Be3Mn (Pm-3m) by DFT (PBEsol) => volume of the unit cell (Z = 1) 33.50 Å³, volume per atom 8.375 Å³
Ba3P2O6 (P-1) by r2SCAN meta-GGA => unit cell volume 597.6 Å³, number of atoms in the cell 33
LaScO3 (R-3c) by DFT (PBE) => cell volume V (hexagonal axes, Z = 6) 407.4 Å³
antiperovskite Sr3SnO (Pm-3m) by MACE-MPA-0 (machine-learned potential) => volume of the unit cell (5 atoms) 137.4 Å³, volume per atom 27.49 Å³
Cr2O3(AsO4) (P1) by r2SCAN+U => conventional cell volume (Z = 1) 126.0 Å³
O4TiZn2 (Pbam) by PET-MAD-S 1.6 (machine-learned potential) => volume of the unit cell 149.3 Å³, number of atoms in the cell 14
MgAgTe2 (Amm2) by HSE06 hybrid DFT (remark: doubtful: it relaxed to a cell whose proportions differ from the given one's by over 8%) => unit-cell volume (Z = 2) 219.6 Å³
B6Ba2MgO12 (R-3) by r2SCAN+rVV10 => unit cell volume (hexagonal axes) 706.2 Å³, number of atoms in the cell 63
NbTa (P4/mmm) by MACE-MPA-0 (machine-learned potential) => volume of the unit cell (2 atoms) 37.13 Å³
FeLa2O6Sc (R-3) by CHGNet 0.3.0 (machine-learned potential) => unit-cell volume (hexagonal axes) 389.5 Å³, number of formula units Z 3, volume per atom 12.98 Å³
Al4Co5Si (P4/mmm) by r2SCAN meta-GGA => volume of the unit cell (Z = 1) 111.3 Å³
MnRhCoSi (F-43m) by MACE-MPA-0 (machine-learned potential) => cell volume V (16 atoms) 198.3 Å³
GeMn (P6/mmm) by r2SCAN meta-GGA => unit cell volume 91.32 Å³, number of formula units Z 3
AgBiO2 (P63/mmc) by MACE-MPA-0 (machine-learned potential) => cell volume V 151.4 Å³, number of atoms in the cell 8, volume per atom 18.92 Å³
SSeSi (P21/c) by r2SCAN+D4 => unit-cell volume (12 atoms) 298.9 Å³
NbW (I41/amd) by PET-OMat-S (machine-learned potential) => unit cell volume 273.4 Å³, number of atoms in the cell 16
InN by LAK => volume of the unit cell (Z = 2) 64.90 Å³, volume per atom 16.22 Å³
HgS2Sn (P4/mmm) by DFT-LDA => unit cell volume 84.57 Å³, number of atoms in the cell 4
TmRuZn (Pnma) by r2SCAN meta-GGA => cell volume V 214.6 Å³, number of atoms in the cell 12, volume per atom 17.88 Å³
CoIn6Ir (Cmmm) by r2SCAN meta-GGA => cell volume V (32 atoms) 688.3 Å³, volume per atom 21.51 Å³
Ir7Ga (Fm-3m) by PET-MAD-S 1.6 (machine-learned potential) => unit cell volume (Z = 4) 453.6 Å³
La2Mg4NdPd4 (Immm) by MACE-MPA-0 (machine-learned potential) => unit cell volume 504.6 Å³, number of formula units Z 2, volume per atom 22.94 Å³
CaSe2Sn (R-3m) by PET-OMat-S (machine-learned potential) => cell volume V (hexagonal axes) 331.9 Å³, number of atoms in the cell 12
Br2ClCs2I3Mg2 (Pm) by MACE-MPA-0 (machine-learned potential) => unit-cell volume (10 atoms) 388.1 Å³